{"formula": "Nd4Cu2O7", "sg": "C2/m", "xc": "r²SCAN", "nearest-neighbour bond length d(Cu–O) [Å]": 1.81, "nearest-neighbour bond length d(Nd–O) [Å]": 2.31}
{"formula": "face-centered cubic gold", "case": "+1.2% axial strain in the [110] direction", "xc": "r²SCAN", "remark": "doubtful: the k-mesh, or the interpolation on it, may be too coarse", "E_strained − E_unstrained [meV per atom]": -0.793, "σ_uniaxial (tensile > 0) [GPa]": -0.596}
{"formula": "PbAlIrO6", "sg": "P-31c", "xc": "r²SCAN", "theoretical electronic band gap [eV]": 0.0}
{"formula": "Sr2CuO2Se", "sg": "P4/mmm", "xc": "HSE", "density of states within about 0.4 eV of the Fermi energy [states/eV per atom]": 0.145}
{"formula": "monoclinic PtSn₂TaS₈", "sg": "No. 10", "xc": "rev-vdW-DF2", "atomic volume [Å^3/atom]": 21}
{"formula": "monoclinic BaSiP₂O₈", "sg": "No. 12", "case": "Al_Si defect", "xc": "r2SCAN with HSE06 band edges", "remark": "further charges may be stable", "E(0/−1) - E_VBM [eV]": 1.50, "E_CBM - E(0/−1) [eV]": 5.89}
{"formula": "tetragonal Al₂Au₂Sr", "sg": "No. 129", "xc": "r²SCAN", "plasma frequency along the a axis [eV]": 5.6, "ωp (E ∥ c) [eV]": 3.5}
{"formula": "orthorhombic Al₂CaSe₂S₂", "sg": "No. 66", "xc": "r²SCAN", "magnitude of CQ(S) [MHz]": 7.23, "highest S NQR frequency [MHz]": 4.06}
{"formula": "β-zirconium monosilicide", "case": "for T = 300 K", "xc": "r²SCAN", "upper cut-off frequency enclosing 50% of the integrated spectral thermal conductivity κ(ω) [cm-1]": 95, "upper cut-off frequency enclosing 90% of the integrated spectral thermal conductivity κ(ω) [cm-1]": 159}
{"formula": "1L-GaTe in contact with VTe₂", "xc": "r2SCAN+rVV10", "work of separation without relaxation [J m-2]": 0.230, "vertical distance between the monolayer and the surface [Å]": 3.84, "WF of the contact [eV]": 4.825, "sheet-induced vacuum level shift [eV]": -0.102}
{"formula": "Cs3U2Ge2O11", "sg": "P21/c", "xc": "r2SCAN+U", "atomic volume [Å^3/atom]": 19}
{"formula": "VPt on AlN(000-1)", "xc": "r²SCAN", "interface energy per unit area [J m-2]": 2.07}
{"formula": "ZnBeTe2", "sg": "I-42d", "case": "(110) surface, sites: 1", "xc": "the study of adsorption in the RPA (on RPBE's orbitals and r2SCAN+rVV10's structures)", "CO adsorption energy E_ads calculated within the random-phase approximation (RPA) [eV]": -0.40}
{"formula": "cubic Bi₄SnCd₃Cu₄", "sg": "No. 215", "xc": "GGA-PBEsol", "formation energy [eV/atom]": 0.1}
{"formula": "rhombohedral RhBi₂AgO₆", "sg": "No. 146", "xc": "HSE06 with spin–orbit coupling", "Seebeck coefficient at zero doping and T = 600 K [μV K⁻¹]": -322, "Seebeck coefficient at zero doping and T = 900 K [μV K⁻¹]": -234}
{"formula": "monoclinic MoTa₂S₆", "sg": "No. 8", "xc": "r2SCAN+rVV10", "exfoliation energy per unit area [meV Å⁻²]": 23.5, "exfoliation energy [meV per atom]": 73, "monolayer density of states at the Fermi level [per eV per atom]": 0.41, "single-layer work function Φ [eV]": 6.12, "geometric thickness of one layer (without vdW radii) [Å]": 3.10}